First-principles data

## CrW3O12 (P1, No. 1)
DFT-r2SCAN results
formation enthalpy: -2.1 eV atom⁻¹

## Hf2Ir2BiSb (P-4m2, No. 115)
DFT-PBEsol results
formation enthalpy: -0.7 eV atom⁻¹

## RbTlK2Cd2O4 (P4mm, No. 99), superlattice, 2/2 stacking
DFT-PBEsol results
formation enthalpy: -1.0 eV atom⁻¹

## V2RhNi (P4/mmm, No. 123)
DFT-r2SCAN results
formation enthalpy: -0.2 eV atom⁻¹